Computed values

Heusler HfCu2Al (Fm-3m) by HSE06 hybrid DFT -> lowest zone-centre optic mode frequency (negative when imaginary) 142.8 1/cm
C₁₃H₁₃NO₂S (P2₁) by r²SCAN+rVV10 -> bulk-to-shear modulus ratio 2.87, longitudinal speed of sound 3.55 km/s, shear-wave speed cs 1.73 km/s, Debye sound velocity vD 1.94 km/s, T_Debye 274 K, κph,min 0.87 W/mK
Ir₂Cr (Pnma) by r2SCAN meta-GGA -> incompressibility 268 GPa
indium(III) telluride (I4₁md), indium self-interstitial (Inᵢ), in the growth environment that most promotes this defect by r²SCAN+rVV10 with HSE06 band edges (remark: further charges may be stable) -> formation energy (EF = Eg/2) 1.27 eV
WTiHf₃C₅ (Cm) by r2SCAN meta-GGA -> ΔHf -0.82 eV per atom
PtTiCaSrO₆ (I-4) by r2SCAN meta-GGA (remark: doubtful: two programs disagree under PBEsol) -> orientationally averaged effective hole mass (harmonic average) 1.935 m_0
AlInMnTe₄ (I-4), 300 K by r²SCAN+rVV10 -> phonon frequency below which 50% of the heat is carried for a grain size of 100 nm 33 1/cm, phonon frequency below which 90% of the heat is carried for a grain size of 100 nm 63 1/cm
Au₇AgCa₂ (P-4m2) by r2SCAN meta-GGA -> real part of the relative permittivity at 633 nm -5.6, imaginary part of the dielectric constant at a wavelength of 633 nm 9.7
Cs2Cu2NiF6 (C2/m) by r²SCAN+U -> splitting between the top valence band and the next same-spin band 0.00 eV
AgAu₈Pd₂ (C2/m), (1 1 0) surface, 7.8 Å thick by HSE06 hybrid DFT (remark: doubtful: it includes the strain energy of another functional's geometry) -> γ_surf 1.15 J/m2
AuBiTe (C2/c), +1.6% biaxial strain in the (001) plane by mBEEF -> theoretical Eg 0.28 eV
GaInSr₂O₅ (Cmc2₁) by r2SCAN meta-GGA -> C11 258 GPa, C12 79.9 GPa, C13 57.4 GPa, C22 199 GPa, C23 72.9 GPa, C33 142 GPa
In₂CdCu₂Se₅ (C222₁), (5 0 1) surface by r2SCAN meta-GGA -> γ_surf 0.43 J/m2
Sn₄AgCs₃ (P-4m2) by r²SCAN+rVV10 -> D_calc 4.68 g/cm³, formation energy with respect to competing phases 48 meV per atom, cohesive energy 2.74 eV per atom
PtLiBr₄ (P2₁/c) by r²SCAN+rVV10 -> conduction-band effective mass 8.30 m_0
fergusonite YNbO4 (C2/c), Mg on Y's site, in the growth that favours it most by r²SCAN with HSE06 band edges -> formation energy (EF = Eg/2) 0.77 eV